Computed values

We ran r2SCAN with HSE06 band edges on Cd vacancy in brannerite-type CdV2O6 (C2/m) and found that its number of singly occupied orbitals in the +4 charge state is 0.00, its number of singly occupied orbitals in the +3 charge state is 1, its number of singly occupied orbitals in the +2 charge state is 2 and its number of singly occupied orbitals in the -2 charge state is 0.00.